compound; symmetry; functional; result
K2Pb2O3; I2_13; r²SCAN+rVV10; "unit cell volume 582.1 Å³; number of atoms in the cell 28"
MgCd6O7; C2/m; MACE-MPA-0 (machine-learned potential); unit cell volume (Z = 2) 365.6 Å³
W2MoCo2Si4; P3m1; PET-OMat-S (machine-learned potential); unit cell volume (9 atoms) 135.9 Å³
KYTi2O6; Amm2; LAK; "unit cell volume 239.9 Å³; number of atoms in the cell 20; volume per atom 11.99 Å³"
SrTiInSi2; Cmc21; DFT-r2SCAN; unit cell volume (Z = 4) 465.8 Å³
Ta3AlC; Cmcm; DFT-HSE06; "unit cell volume (Z = 4) 294.2 Å³; volume per atom 14.71 Å³"
tetragonal double perovskite Sr2GaSbO6; -; mBEEF; "unit cell volume 247.4 Å³; number of atoms in the cell 20"
BaSrCuGa; R3m; DFT-r2SCAN; "unit cell volume (hexagonal axes) 431.5 Å³; number of formula units Z 3"
CaPtGeSi2; Fmm2; TPSS; unit cell volume (20 atoms) 370.2 Å³
V2Pd3; Immm; DFT-r2SCAN; "unit cell volume 145.4 Å³; number of formula units Z 2"
TaRuCoCu; F-43m; PET-OMat-S (machine-learned potential); "unit cell volume 217.8 Å³; number of formula units Z 4"
Pd4Se; P-42_1c; DFT-r2SCAN; "unit cell volume (Z = 2) 158.2 Å³; volume per atom 15.82 Å³"
HgCd3STe3; R3m; r²SCAN+D4; "unit cell volume (hexagonal axes) 774.7 Å³; number of atoms in the cell 24; volume per atom 32.28 Å³"
Mg3Zn; Pm-3m; PET-OMat-S (machine-learned potential); "unit cell volume 80.94 Å³; number of formula units Z 1"
β-TeO3; -; PET-MAD-S 1.6+D3(BJ) (machine-learned potential); unit cell volume (hexagonal axes, Z = 6) 273.7 Å³
anti-La2O3-type Mg3N2; -; DFT-r2SCAN; unit cell volume (5 atoms) 57.20 Å³
CaZn5S4Se2; P3m1; DFT-r2SCAN; "unit cell volume 265.5 Å³; number of formula units Z 1; volume per atom 22.12 Å³"
HfTe; I4_1md; HSE12s; unit cell volume (8 atoms) 186.2 Å³
BaAu2Ga2; I4/mmm; DFT-r2SCAN; "unit cell volume 232.0 Å³; number of atoms in the cell 10"
CrIr3; P6_3/mmc; SCAN+rVV10; "unit cell volume 104.0 Å³; number of formula units Z 2"
LaTiPt2Ge2; P-3m1; DFT-HSE06; "unit cell volume 114.3 Å³; number of formula units Z 1"
Sc3BTl; Pm-3m; PET-OMAD-S (machine-learned potential); unit cell volume (5 atoms) 99.08 Å³
CoMnF6; C2; r²SCAN+U; unit cell volume (Z = 4) 390.7 Å³
Mn4B2S6O25; P-3; r²SCAN+U; unit cell volume (37 atoms) 445.9 Å³